Simulation summary

1. BaYAgTe3 (Cmcm), K_{Ba}: HSE (−/0) level relative to the valence band maximum 0.02 eV, (−/0) level's depth below the conduction band minimum 1.34 eV
2. Ga4Sb3As (P-43m), Ga vacancy: r2SCAN+rVV10 with HSE06 band edges (remark: further charges may be stable) (2−/−) level relative to the valence band maximum 0.21 eV, (2−/−) level's depth below the conduction band minimum 0.26 eV
3. MgHgSn2P4 (I-4), C on P's site: r2SCAN+rVV10 with HSE06 band edges (−/0) level relative to the valence band maximum 0.03 eV, (−/0) level's depth below the conduction band minimum 1.32 eV
4. AlAsO4 (P3121), interstitial H: r2SCAN with HSE06 band edges (0/+) level relative to the valence band maximum 4.16 eV, (0/+) level's depth below the conduction band minimum 2.12 eV, (−/0) level relative to the valence band maximum 4.33 eV, (−/0) level's depth below the conduction band minimum 1.95 eV
5. ferroelectric LiTaO3, Ta_{Li}: r2SCAN with HSE06 band edges (remark: further charges may be stable) (3+/4+) level relative to the valence band maximum 4.33 eV, (3+/4+) level's depth below the conduction band minimum 1.06 eV, (2+/3+) level relative to the valence band maximum 4.33 eV, (2+/3+) level's depth below the conduction band minimum 1.05 eV
6. RhSb2 (P2_1/c), Se_{Sb}, site 4e at 0.16 0.14 0.83: r2SCAN with HSE06 band edges (0/+) level relative to the valence band maximum 0.11 eV, (0/+) level's depth below the conduction band minimum 0.01 eV
7. diamond-cubic Ge, nearest-neighbor Li_{i}–V_{Ge} pair: HSE (remark: the atom fills the vacancy) (−/0) level relative to the valence band maximum 0.07 eV, (−/0) level's depth below the conduction band minimum 0.68 eV, (2−/−) level relative to the valence band maximum 0.31 eV, (2−/−) level's depth below the conduction band minimum 0.44 eV, (3−/2−) level relative to the valence band maximum 0.46 eV, (3−/2−) level's depth below the conduction band minimum 0.29 eV
8. monoclinic HfO2 (P21/c), C on O's site next to F on O's site: r²SCAN (2+/4+) level relative to the valence band maximum 1.77 eV, (−/2+) level relative to the valence band maximum 1.96 eV
9. In6Se7 (P2_1/m), Sb_{Se}, site 2e at 0.24 0.25 0.23: r2SCAN+rVV10 with HSE06 band edges (−/0) level relative to the valence band maximum 0.00 eV, (−/0) level's depth below the conduction band minimum 0.30 eV